{"formula": "bismuth diselenide", "sg": "C2/m", "case": "hole carriers", "xc": "r²SCAN + SOC", "remark": "The undoped crystal's own electrons and holes change the coefficient by 10 μV/K or more up to 10¹⁸ per cm³ at 600 K and up to 10¹⁹ at 900 K, and the second set's often at heavier doping and lower temperature too. Those values hang on the gap, and on giving electrons and holes the same relaxation time. r2SCAN usually makes a gap too narrow. HSE06 gives these bands a gap of 0.99 eV", "highest power factor over relaxation time (300 K) [×10¹⁰ W/(m K² s)]": 26, "highest power factor over relaxation time (600 K) [×10¹⁰ W/(m K² s)]": 52, "highest power factor over relaxation time (900 K) [×10¹⁰ W/(m K² s)]": 73}
{"formula": "BaGeO3", "sg": "P212121", "case": "holes", "xc": "r²SCAN + SOC", "remark": "The holes are so heavy that they may hop rather than move in bands, which the calculation assumes", "highest power factor over relaxation time (300 K) [×10¹⁰ W/(m K² s)]": 15, "highest power factor over relaxation time (600 K) [×10¹⁰ W/(m K² s)]": 16, "highest power factor over relaxation time (900 K) [×10¹⁰ W/(m K² s)]": 15}
{"formula": "BaLu2O4", "sg": "Pnma", "case": "hole carriers", "xc": "r²SCAN + SOC", "highest power factor over relaxation time (300 K) [×10¹⁰ W/(m K² s)]": 8.3, "highest power factor over relaxation time (600 K) [×10¹⁰ W/(m K² s)]": 16, "highest power factor over relaxation time (900 K) [×10¹⁰ W/(m K² s)]": 20}
{"formula": "B3 magnesium telluride", "case": "electrons as charge carriers", "xc": "HSE06 + SOC", "highest power factor over relaxation time (300 K) [×10¹⁰ W/(m K² s)]": 6.8, "highest power factor over relaxation time (600 K) [×10¹⁰ W/(m K² s)]": 23, "highest power factor over relaxation time (900 K) [×10¹⁰ W/(m K² s)]": 50}
{"formula": "gold monosulfide", "sg": "C2/m", "case": "hole carriers", "xc": "HSE06 + SOC", "highest power factor over relaxation time (with a coefficient of at least 100 microvolt per K, 300 K) [×10¹⁰ W/(m K² s)]": 9.6, "highest power factor over relaxation time (with a coefficient of at least 100 microvolt per K, 600 K) [×10¹⁰ W/(m K² s)]": 29}
{"formula": "monazite-type strontium selenate", "case": "hole carriers", "xc": "r²SCAN + SOC", "remark": "The holes are so heavy that they may hop rather than move in bands, which the calculation assumes", "highest power factor over relaxation time (300 K) [×10¹⁰ W/(m K² s)]": 8.0, "highest power factor over relaxation time (600 K) [×10¹⁰ W/(m K² s)]": 8.7, "highest power factor over relaxation time (900 K) [×10¹⁰ W/(m K² s)]": 8.6}
{"formula": "AgInP2Se6", "sg": "P-31c", "case": "electrons as charge carriers", "xc": "HSE06 + SOC", "highest power factor over relaxation time (300 K) [×10¹⁰ W/(m K² s)]": 1.9, "highest power factor over relaxation time (600 K) [×10¹⁰ W/(m K² s)]": 6.2, "highest power factor over relaxation time (900 K) [×10¹⁰ W/(m K² s)]": 12}
{"formula": "Cu2MgS2", "sg": "P-3m1", "case": "electrons as charge carriers", "xc": "HSE06 + SOC", "highest power factor over relaxation time (with a coefficient of at least 100 microvolt per K, 600 K) [×10¹⁰ W/(m K² s)]": 5.0, "highest power factor over relaxation time (with a coefficient of at least 100 microvolt per K, 900 K) [×10¹⁰ W/(m K² s)]": 11}
{"formula": "Ca2YNbO6", "sg": "P2_1/c", "case": "electrons as charge carriers", "xc": "HSE06 + SOC", "highest power factor over relaxation time (300 K) [×10¹⁰ W/(m K² s)]": 19, "highest power factor over relaxation time (600 K) [×10¹⁰ W/(m K² s)]": 42, "highest power factor over relaxation time (900 K) [×10¹⁰ W/(m K² s)]": 56}
{"formula": "ZnAlON", "sg": "Pca2_1", "case": "hole carriers", "xc": "r²SCAN + SOC", "highest power factor over relaxation time (with a coefficient of at least 100 microvolt per K, 300 K) [×10¹⁰ W/(m K² s)]": 9.3}
{"formula": "Ag2BeSnS4", "sg": "I-4", "case": "electrons as charge carriers", "xc": "r²SCAN + SOC", "highest power factor over relaxation time (with a coefficient of at least 100 microvolt per K, 600 K) [×10¹⁰ W/(m K² s)]": 4.9, "highest power factor over relaxation time (with a coefficient of at least 100 microvolt per K, 900 K) [×10¹⁰ W/(m K² s)]": 10}
{"formula": "α-zinc chloride", "case": "electrons as charge carriers", "xc": "HSE06 + SOC", "highest power factor over relaxation time (300 K) [×10¹⁰ W/(m K² s)]": 2.7, "highest power factor over relaxation time (600 K) [×10¹⁰ W/(m K² s)]": 7.3, "highest power factor over relaxation time (900 K) [×10¹⁰ W/(m K² s)]": 13}